* CdPt₂ in P3̄m1, #164: r2SCAN unit cell volume 48.95 Å³, number of atoms in the cell 3
* Sn₃AuSb₆ in R3̄m, #166: r2SCAN unit cell volume (hexagonal axes, 30 atoms) 836.7 Å³
* HgPtF₆ in R3̄, #148: SevenNet-0 (machine-learned potential) cell volume (hexagonal axes) 360.6 Å³, number of atoms in the cell 24, volume per atom 15.02 Å³
* CdPd₅ in P4/mmm, #123: HSE06 volume of the unit cell 93.98 Å³, number of atoms in the cell 6, volume per atom 15.66 Å³